First-principles data

ZnHgCd₂Se₄ [Amm2, orthorhombic] by Stillinger-Weber (force field) -> cell volume 423.8 Å³, number of formula units Z 2, volume per atom 26.49 Å³
SnCdPb₂Te₄ [R3m, rhombohedral] by BLYP (remark: doubtful: it relaxed to a cell whose proportions differ from the given one's by over 8%) -> unit cell volume (hexagonal axes, 24 atoms) 932.6 Å³
In₆Rh₄Nb₃Sc₃ [Amm2, orthorhombic] by GAM -> cell volume V 622.7 Å³, number of atoms in the cell 32
YAl₂ [I4/mmm, tetragonal] by OFR2 -> volume of the conventional unit cell (Z = 2) 123.4 Å³
C₉H₁₂INO₃ [P2₁, monoclinic] by r2SCAN+rVV10 -> unit cell volume (52 atoms) 522.6 Å³
Ta₂FeBiO₈ [Cm, monoclinic] by DFT-PBEsol -> unit cell volume 304.5 Å³, number of formula units Z 2, volume per atom 12.69 Å³
Li2AuSn2 [I41/amd] by DFT (r2SCAN) -> cell volume V (20 atoms) 414.8 Å³
Sr2RuO5 [C2/c] by hybrid DFT (HSE06) -> volume of the unit cell (Z = 8) 853.1 Å³
SrGeS3 [R32] by DFT (r2SCAN) -> cell volume (hexagonal axes, Z = 6) 715.9 Å³, volume per atom 23.86 Å³
Li2PHSe4 [Pmn21] by DFT (r2SCAN) -> unit cell volume 379.5 Å³, number of formula units Z 2
PdMgO₃ [R-3, rhombohedral] by DFT (r2SCAN) -> cell volume (hexagonal axes) 315.6 Å³, number of formula units Z 6
PbHfZr₂Ba₄O₁₂ [I4/mmm, tetragonal] by SevenNet-0+D3(BJ) (machine-learned potential) -> unit cell volume 608.5 Å³, number of formula units Z 2